Calculated properties

a (001)-oriented Na2UTe2O10 surface [C2/m, #12] (top layer O, then Te) was studied in r2SCAN, where its tensile surface stress averaged over directions equals -1.3 N/m.
Within r2SCAN+U+rVV10, the (10-10) surface of Cs3W2Cl9 [P63/mmc] (ending in half a plane of CsCl over 2 Cl, CsW, Cl, 2 Cl, Cl, CsW, 2 Cl, CsCl and 2 Cl) is found to have a tensile surface stress averaged over directions of 0.0 N/m.
Within r2SCAN+rVV10, a (100)-oriented Sn5TeSe4 surface [I4, #79] (top layer half a layer of SnTe, then SnSe) is found to have a tensile surface stress averaged over directions of -0.1 N/m.
The (103) surface of YbFe2Ge2 [I4/mmm] (ending in Fe over Ge) was studied in r2SCAN, where its tensile surface stress averaged over directions equals 0.7 N/m.
a (001)-oriented Ba2Cu2CoO2S2 surface [I4/mmm, #139] (top layer half a layer of Cu, then S) was studied in r2SCAN, where its tensile surface stress averaged over directions equals -0.9 N/m.
The (10-11) surface of MnPdF6 [R-3] (ending in half a plane of Mn over F) was studied in r2SCAN+U, where its tensile surface stress averaged over directions equals -0.8 N/m.
Within r2SCAN, the (110) surface of Sm [Fm-3m] (ending in half a plane of Sm over Sm) is found to have a tensile surface stress averaged over directions of 1.1 N/m.
a (100)-oriented CuSe2O5 surface [C2/c, #15] (top layer Se, then 2 O) was studied in r2SCAN+rVV10, where its tensile surface stress averaged over directions equals -0.1 N/m.